Calculated properties

Compound; Theory; Remark; Result
CoSi(001) on Si(001); r²SCAN; "an idealized interface; this method failed its lab check"; "electron barrier 0.50 eV; hole barrier 0.27 eV"
interface between Re(0001) and B-type pentoxide-type Ta2O5(110); r²SCAN+rVV10 with HSE06 band edges; -; electron barrier 1.64 eV
TaPd2 on top of SiGe(001); r²SCAN with HSE06 band edges; this method failed its lab check; "electron barrier 0.73 eV; hole barrier 0.30 eV"
Ni3Ge on top of BAs(110); r²SCAN with HSE06 band edges; this method failed its lab check; "electron barrier 1.45 eV; hole barrier 0.31 eV"
Rh2Ge on Si(001); r²SCAN with HSE06 band edges; -; "electron barrier 0.630 eV; hole barrier 0.489 eV"
Y4C5(010)/Na2O(110) interface; r²SCAN+rVV10 with HSE06 band edges; this method failed a lab check: a barrier's change between two metals on one substrate; "electron barrier 0.661 eV; hole barrier 2.93 eV"
Fm-3m TiN(100) on P21/c As2Se3(010); r²SCAN+rVV10 with HSE06 band edges; this method failed a lab check: a barrier's change between two metals on one substrate; "electron barrier 1.05 eV; hole barrier 0.915 eV"
Al(111)/MgCN2(01-12) interface; r²SCAN+rVV10 with HSE06 band edges; this method failed a lab check: a barrier's change between two metals on one substrate; "electron barrier 2.29 eV; hole barrier 2.74 eV"
VB2 on 3C-SiC(110); r²SCAN with HSE06 band edges; this method failed its lab check; "electron barrier 0.63 eV; hole barrier 1.59 eV"
Fm-3m Au(110) on Fddd SrN6(011); r²SCAN+rVV10 with HSE06 band edges; this method failed a lab check: a barrier's change between two metals on one substrate; "electron barrier 1.99 eV; hole barrier 2.93 eV"
Pd3Te2(010)/tetragonal ZrO2(100) interface, lattice match 2; r²SCAN+rVV10 with HSE06 band edges; this method failed a lab check: a barrier's change between two metals on one substrate; "electron barrier 2.68 eV; hole barrier 3.01 eV"
Fe(110)/Cu2ZnSiS4(010) interface; r²SCAN+rVV10 with HSE06 band edges; this method failed a lab check: a barrier's change between two metals on one substrate; "electron barrier 1.92 eV; hole barrier 0.78 eV"
amorphous Er0.6Si0.4O1.7/GaN stack; r²SCAN with hybrid band edges; "a learned potential made the glass; this method failed a lab check: barrier for electrons; 4f levels left out"; electron barrier 2.64 eV
TiSi2(001) [Fddd]/PtS2(0001) interface; r²SCAN+rVV10 with HSE06 band edges; this method failed a lab check: a barrier's change between two metals on one substrate; "electron barrier 0.62 eV; hole barrier 0.58 eV"
Fm-3m LaSe(100) on Fm-3m MgO(100); r²SCAN+rVV10 with HSE06 band edges; this method failed a lab check: a barrier's change between two metals on one substrate; "electron barrier 1.97 eV; hole barrier 4.72 eV"
interface between CuZn(110) and wurtzite-type ZnO(11−20); r²SCAN+rVV10 with HSE06 band edges; -; electron barrier 0.30 eV